We ran r2SCAN on Sc$_{2}$Ni$_{2}$Ga$_{3}$ (C2/m, monoclinic) and found that its mean Bader charge (Sc) is 1.53 e, its mean Bader charge (Ni) is -1.03 e and its mean Bader charge (Ga) is -0.34 e.
We ran r2SCAN on Ti$_{3}$Cu$_{5}$ (Fmmm, orthorhombic) and found that its mean Bader charge (Ti) is 1.26 e and its mean Bader charge (Cu) is -0.76 e.
We ran r2SCAN on La$_{2}$Ir$_{3}$Al (R$\bar{3}$m, rhombohedral) and found that its mean Bader charge (La) is 1.39 e, its mean Bader charge (Ir) is -1.54 e and its mean Bader charge (Al) is 1.83 e.
When Rb$_{2}$KInSb$_{2}$ (Ibam, orthorhombic) is calculated with r2SCAN+rVV10, the mean Bader charge (Rb) is 0.75 e, the mean Bader charge (K) is 0.71 e, the mean Bader charge (In) is 0.39 e and the mean Bader charge (Sb) is -1.30 e.
We ran r2SCAN on Ni$_{2}$IrB (Cmcm, orthorhombic) and found that its mean Bader charge (Ni) is 0.19 e, its mean Bader charge (Ir) is -0.37 e and its mean Bader charge (B) is -0.01 e.
We ran r2SCAN on Mg$_{5}$MnSe$_{6}$ (C2/m, monoclinic) and found that its mean Bader charge (Mg) is 1.69 e, its mean Bader charge (Mn) is 1.22 e and its mean Bader charge (Se) is -1.61 e.
When RbEuCl$_{3}$ (Pnma, orthorhombic) is calculated with r2SCAN+rVV10, the mean Bader charge (Rb) is 0.87 e, the mean Bader charge (Eu) is 1.58 e and the mean Bader charge (Cl) is -0.82 e.
When Sc$_{4}$RhAgGa$_{2}$ (R$\bar{3}$m, rhombohedral) is calculated with r2SCAN, the mean Bader charge (Sc) is 1.51 e, the mean Bader charge (Rh) is -2.02 e, the mean Bader charge (Ag) is -1.32 e and the mean Bader charge (Ga) is -1.35 e.
When Si$_{64}$F (P$\bar{4}$3m, cubic) is calculated with r2SCAN, the mean Bader charge (Si) is 0.01 e and the mean Bader charge (F) is -0.85 e.
We ran r2SCAN on Ca6Mg2Ir (Fm-3m) and found that its mean Bader charge (Ca) is 1.11 e, its mean Bader charge (Mg) is -1.56 e and its mean Bader charge (Ir) is -2.82 e.
We ran r2SCAN on VPd6Au5 (Immm) and found that its mean Bader charge (V) is 1.34 e, its mean Bader charge (Pd) is -0.06 e and its mean Bader charge (Au) is -0.19 e.
We ran r2SCAN on CaMg$_{2}$Pd$_{9}$ (P4/mmm, tetragonal) and found that its mean Bader charge (Ca) is 1.33 e, its mean Bader charge (Mg) is 1.62 e and its mean Bader charge (Pd) is -0.51 e.
We ran r2SCAN on SrCa5Au6 (Cmmm) and found that its mean Bader charge (Sr) is 1.34 e, its mean Bader charge (Ca) is 1.39 e and its mean Bader charge (Au) is -1.38 e.
When C12H8CuIN4 (P-1) is calculated with r2SCAN+rVV10, the mean Bader charge (Cu) is 0.56 e, the mean Bader charge (C) is 0.36 e, the mean Bader charge (N) is -1.30 e, the mean Bader charge (H) is 0.11 e and the mean Bader charge (I) is -0.53 e.
We ran r2SCAN on BaMgAl (C2/m, monoclinic) and found that its mean Bader charge (Ba) is 1.09 e, its mean Bader charge (Mg) is 0.36 e and its mean Bader charge (Al) is -1.45 e.
When Hf$_{2}$SiP$_{3}$ (P$\bar{4}$m2, tetragonal) is calculated with r2SCAN, the mean Bader charge (Hf) is 1.77 e, the mean Bader charge (Si) is 0.02 e and the mean Bader charge (P) is -1.19 e.